{"formula": "ZnSiN₂", "sg": "R3m, rhombohedral", "xc": "SevenNet-l3i5+D3(BJ) (machine-learned potential)", "unit cell volume (hexagonal axes) [Å³]": 125.7, "number of atoms in the cell": 12}
{"formula": "beta-SrCN₂", "xc": "vdW-DF2", "unit cell volume (hexagonal axes) [Å³]": 215.2, "number of formula units Z": 3}
{"formula": "Co₂NiGeSi₂", "sg": "P4mm, tetragonal", "xc": "PBEsol", "unit cell volume [Å³]": 66.99, "number of atoms in the cell": 6}
{"formula": "CoNi₃SiV₃", "sg": "Pm, monoclinic", "xc": "MACE-MPA-0 (machine-learned potential)", "unit cell volume [Å³]": 92.86, "number of atoms in the cell": 8}
{"formula": "lithium barium iodide Li₂BaI₄", "sg": "P4̄2m, tetragonal", "xc": "PET-OMAD-S (machine-learned potential)", "unit cell volume (7 atoms) [Å³]": 308.8, "volume per atom [Å³]": 44.12}
{"formula": "indium gallium sulfide InGaS₃", "sg": "P3̄m1, trigonal", "xc": "r²SCAN+rVV10", "unit cell volume (10 atoms) [Å³]": 223.3, "volume per atom [Å³]": 22.33}
{"formula": "LiTl2CrF6", "sg": "R-3m", "xc": "r2SCAN", "unit cell volume (hexagonal axes, 60 atoms) [Å³]": 852.0}
{"formula": "GeSb2O5", "sg": "Cmc21", "xc": "r²SCAN+rVV10", "unit cell volume (32 atoms) [Å³]": 446.4}
{"formula": "Al₂In₂As₂SbP", "sg": "Pm, monoclinic", "xc": "LDA", "unit cell volume [Å³]": 203.1, "number of formula units Z": 1, "volume per atom [Å³]": 25.39}
{"formula": "cesium cadmium sulfide Cs₄Cd₆S₉", "sg": "P1, triclinic", "xc": "r2SCAN", "unit cell volume [Å³]": 571.0, "number of atoms in the cell": 19, "volume per atom [Å³]": 30.05}
{"formula": "titanium vanadium carbide TiVC₂", "sg": "R3m, rhombohedral", "xc": "HSE06", "unit cell volume (hexagonal axes) [Å³]": 114.3, "number of formula units Z": 3}
{"formula": "GaCo₂Ir₂Mn₂Si", "sg": "P4̄m2, tetragonal", "xc": "r2SCAN", "unit cell volume (Z = 1) [Å³]": 100.7, "volume per atom [Å³]": 12.59}